Computed values

* monoclinic La(NO3)3 (P2_1/c): HSE computed min. direct gap 5.33 eV, computed electronic band gap E_g with SOC included 5.31 eV
* tetragonal La4Cu3Sb8 (I-42m): r2SCAN+rVV10 per-atom electron population of the occupied La(5d) states 2.2, occupied La 5d band center relative to the Fermi level -2.62 eV, per-atom electron population of the occupied La(4f) states 0.2, occupied La 4f band center relative to the Fermi level -1.54 eV, per-atom electron population of the occupied Cu(3d) states 9.7, occupied Cu 3d band center relative to the Fermi level -3.24 eV